Compound	Symmetry	Method	Result
monoclinic Zr$_{3}$Ga$_{3}$Al	C2/m	r2SCAN	volume of the unit cell 519.9 Å³; number of atoms in the cell 28
tetragonal Pd$_{4}$Ag$_{2}$ZnGa	P4/mmm	r2SCAN	volume of the unit cell (Z = 1) 120.6 Å³
InGaAl2N4	P-42m	LDA	volume of the unit cell 93.14 Å³; number of formula units Z 1
rhombohedral MgPbZn$_{4}$S$_{6}$	R3m	LDA	volume of the unit cell (hexagonal axes) 756.6 Å³; number of formula units Z 3; volume per atom 21.02 Å³
EuTe	Fm-3m	r2SCAN+rVV10	volume of the unit cell (8 atoms) 273.0 Å³
C36H42Cr	C2	r2SCAN+rVV10	volume of the unit cell (Z = 2) 1329 Å³; volume per atom 8.410 Å³
monoclinic lithium stannate	C2/m	HSE06	volume of the unit cell 237.8 Å³; number of formula units Z 4
V7Mo3Cr2	I4/mmm	r2SCAN	volume of the unit cell (24 atoms) 327.1 Å³
orthorhombic ZrRuCoAl	Imm2	PET-OMat-S (machine-learned potential)	volume of the unit cell 118.0 Å³; number of formula units Z 2
rhombohedral NaLiTa$_{2}$O$_{6}$	R3	PBEsol	volume of the unit cell (hexagonal axes) 359.6 Å³; number of atoms in the cell 30; volume per atom 11.99 Å³
Ag	Im-3m	rev-vdW-DF2	volume of the unit cell 35.23 Å³; number of atoms in the cell 2; volume per atom 17.62 Å³
Zn2SnSiSb4	I-4, tetragonal	WC	volume of the unit cell 474.0 Å³; number of formula units Z 2; volume per atom 29.63 Å³
rutile-type zirconia	-	SevenNet-l3i5+D3(BJ) (machine-learned potential)	volume of the unit cell 78.85 Å³; number of formula units Z 2
hexagonal Ba$_{2}$CuTe$_{3}$	P$\bar{6}$	PW91	volume of the unit cell (Z = 1) 293.9 Å³
monoclinic Ca$_{2}$Co$_{2}$Si	C2/c	r2SCAN	volume of the unit cell (20 atoms) 374.0 Å³
Sr4SiTeSe	I212121	r2SCANh	volume of the unit cell 915.0 Å³; number of formula units Z 4